DFT results

We ran PBEsol on AlAuSiSe4 (space group I-4) and found that its unit cell volume (14 atoms) is 326.9 Å³ and its volume per atom is 23.35 Å³.
When C14 ScMn2 (space group P63/mmc) is calculated with r²SCAN+rVV10, the unit-cell volume (12 atoms) is 197.5 Å³.